Calculated properties

1. PdRhTa2 (I4/mmm): r2SCAN meta-GGA 5d-projected electron count per Ta site in the occupied bands 3.9, tantalum 5d band centre (filled states only, Fermi level at zero) -2.53 eV, 4d-projected electron count per Rh site in the occupied bands 8.2, rhodium 4d band centre (filled states only, Fermi level at zero) -3.12 eV, 4d-projected electron count per Pd site in the occupied bands 9.1, palladium 4d band centre (filled states only, Fermi level at zero) -4.12 eV
2. ordered Ga0.8Al0.2Sb (R3m): r2SCAN+rVV10 5p-projected electron count per Sb site in the occupied bands 3.4, Sb 5p-band center vs. VBM (occupied states) -2.96 eV
3. B2F2O3Pb (P31m): r2SCAN meta-GGA 2p-projected electron count per O site in the occupied bands 4.9, O 2p-band center vs. VBM (occupied states) -2.82 eV, 2p-projected electron count per F site in the occupied bands 5.5, F 2p-band center vs. VBM (occupied states) -3.79 eV
4. NiPd2V (I4/mmm): r2SCAN meta-GGA 3d-projected electron count per V site in the occupied bands 3.8, vanadium 3d band centre (filled states only, Fermi level at zero) -2.02 eV, 3d-projected electron count per Ni site in the occupied bands 8.8, nickel 3d band centre (filled states only, Fermi level at zero) -1.49 eV, 4d-projected electron count per Pd site in the occupied bands 9.2, palladium 4d band centre (filled states only, Fermi level at zero) -3.59 eV